DFT results

Calculations on Ba2CaGa2As4 (#12) with r2SCAN+rVV10 yield an elastic constant (C11) of 76.6 GPa, an elastic constant (C12) of 23.7 GPa, an elastic constant (C13) of 24.5 GPa, an elastic constant (C22) of 96.6 GPa, an elastic constant (C23) of 30.7 GPa and an elastic constant (C33) of 90.2 GPa.
With r2SCAN, we obtain for orthorhombic CsMgH3 an elastic constant (C11) of 47.4 GPa, an elastic constant (C12) of 8.1 GPa, an elastic constant (C13) of 9.2 GPa, an elastic constant (C22) of 51.2 GPa, an elastic constant (C23) of 9.7 GPa and an elastic constant (C33) of 37.6 GPa.
Calculations on LaRuO4F (#12) with r2SCAN yield an elastic constant (C46) of 1.0 GPa.
Calculations on C26H22Cu3N8O10 (#2) with r2SCAN+rVV10 yield an elastic constant (C44) of 3.4 GPa, an elastic constant (C55) of 11.8 GPa, an elastic constant (C66) of 11.5 GPa, an elastic constant (C14) of -2.3 GPa, an elastic constant (C15) of 19.3 GPa and an elastic constant (C16) of -7.6 GPa.
Calculations on ScCo4Ga8 (#139) with r2SCAN yield an elastic constant (C11) of 236 GPa, an elastic constant (C12) of 83.4 GPa, an elastic constant (C13) of 69.6 GPa, an elastic constant (C33) of 217 GPa, an elastic constant (C44) of 67.6 GPa and an elastic constant (C66) of 66.1 GPa.
With r2SCAN, we obtain for SrHfSiO5 (#15) an elastic constant (C11) of 193 GPa, an elastic constant (C12) of 71.2 GPa, an elastic constant (C13) of 61.0 GPa, an elastic constant (C22) of 319 GPa, an elastic constant (C23) of 90.2 GPa and an elastic constant (C33) of 208 GPa.
Calculations on LaRh3C (Pm-3m) with r2SCAN yield an elastic constant (C11) of 263 GPa, an elastic constant (C12) of 157 GPa and an elastic constant (C44) of 56.3 GPa.
Calculations on EuMgH4 (Cmc21) with r2SCAN and HSE06 yield an elastic constant (C11) of 103 GPa, an elastic constant (C12) of 16.8 GPa, an elastic constant (C13) of 44.0 GPa, an elastic constant (C22) of 68.5 GPa, an elastic constant (C23) of 22.9 GPa and an elastic constant (C33) of 59.4 GPa.
Calculations on Y3Au2Al4 (#12) with r2SCAN yield an elastic constant (C46) of -3.8 GPa.
Calculations on ordered NbAs0.5P0.5 (#44) with r2SCAN yield an elastic constant (C44) of 107 GPa, an elastic constant (C55) of 97.8 GPa and an elastic constant (C66) of 178 GPa.
Calculations on Ba2ZnGa3Sn4 (#115) with r2SCAN yield an elastic constant (C11) of 71.5 GPa, an elastic constant (C12) of 46.9 GPa, an elastic constant (C13) of 27.2 GPa, an elastic constant (C33) of 82.7 GPa, an elastic constant (C44) of 31.3 GPa and an elastic constant (C66) of 20.1 GPa.
Calculations on FePt5Ag2 (#139) with r2SCAN yield an elastic constant (C11) of 266 GPa, an elastic constant (C12) of 170 GPa, an elastic constant (C13) of 165 GPa, an elastic constant (C33) of 253 GPa, an elastic constant (C44) of 82.6 GPa and an elastic constant (C66) of 92.5 GPa.
With r2SCAN, we obtain for RhCuZnIn (#216) an elastic constant (C11) of 152 GPa, an elastic constant (C12) of 145 GPa and an elastic constant (C44) of 63.6 GPa.
With r2SCAN, we obtain for Y3MgN (Cmmm) an elastic constant (C11) of 132 GPa, an elastic constant (C12) of 17.0 GPa, an elastic constant (C13) of 47.6 GPa, an elastic constant (C22) of 137 GPa, an elastic constant (C23) of 48.4 GPa and an elastic constant (C33) of 126 GPa.
Calculations on La2NiCoO6 (P21/c) with r2SCAN+U yield an elastic constant (C46) of 2.0 GPa.
With r2SCAN+U, we obtain for Ag2Ni2RhO6 (C2/m) an elastic constant (C44) of 5.5 GPa, an elastic constant (C55) of 5.3 GPa, an elastic constant (C66) of 61.1 GPa, an elastic constant (C15) of 0.3 GPa, an elastic constant (C25) of 4.5 GPa and an elastic constant (C35) of 15.4 GPa.